## orthorhombic ordered Ga0.5Al0.5P0.5Sb0.5 in Pmc2_1, using the GaAlAsSb cell parameters
r2SCAN meta-GGA results
lowest optical phonon frequency at Γ (imaginary shown as negative): 61.51 cm^-1

## cubic TiAu3Te4 in P-43m
r2SCAN+rVV10 results
electric field gradient (EFG) Vzz at titanium nuclei: 0.00 ×10²¹ V/m²
electric field gradient (EFG) Vzz at tellurium nuclei: -20.5 ×10²¹ V/m²
Te quadrupolar asymmetry parameter ηQ: 0.00

## Ca4GeI5 in C2/m
r2SCAN+rVV10 results
enthalpy of formation: -1.52 eV per atom

## AuSn3P in P21/m
r2SCAN+rVV10 results
Au 5d contribution to N(EF) in states per eV per Au atom: 0.073
Sn 5s contribution to N(EF) in states per eV per Sn atom: 0.053
Sn 5p contribution to N(EF) in states per eV per Sn atom: 0.31
P 3p contribution to N(EF) in states per eV per P atom: 0.14

## pseudobrookite TiSc2O5
SCAN results
remark: doubtful: it includes the strain energy of another functional's geometry
enthalpy of formation: -3.74 eV per atom

## tetragonal AlNbN in P4/nmm
HSE06 hybrid DFT results
remark: without LO-TO splitting
ω_max(Γ): 540 cm^-1

## InPu2Br6 in P-31m
r2SCAN+U results
mean Bader charge on indium atoms: 0.79 e
mean Bader charge on plutonium atoms: 1.75 e
mean Bader charge on bromine atoms: -0.71 e

## orthorhombic C6H4CdN2O4S3 in P2_12_12_1
r2SCAN+rVV10 results
E above hull: 262 meV atom⁻¹
cohesive energy of the solid: 4.73 eV per atom
density: 2.59 g/cm3

## trigonal Fe2CaBa3S9 in P3m1
DFT (PBEsol) results
remark: not the ground state
lowest optical phonon frequency at Γ (imaginary shown as negative): -140.0 cm^-1

## CaZnGa2 in R-3m
DFT (PBEsol) results
enthalpy of formation: -0.34 eV per atom

## cubic Ba2NaBrO6 (311) in Fm-3m
r2SCAN meta-GGA results
remark: may be polar
surface energy σ: 0.89 J m-2

## trigonal Na3ClBr2 in P-3m1
SevenNet-l3i5 (machine-learned potential) results
volume: 26.0 Å3/atom

## hexagonal ZnYGe in P-6m2
r2SCAN meta-GGA results
imaginary part of the interband dielectric function at 3 eV: 12
imaginary part of the interband dielectric function at 5 eV: 10

## CuZn2GaS4 in I-4
HISS results
calculated minimum direct band gap: 3.144 eV

## trigonal RhCaTeO6 in P-31c
r2SCAN meta-GGA results
depth of the other spin channel's band edge below the valence band maximum: 0.21 eV
width of the fully spin-polarized energy window above the CBM: 2.26 eV

## SmTaO4 in C2/c
r2SCAN meta-GGA results
bulk modulus B: 157 GPa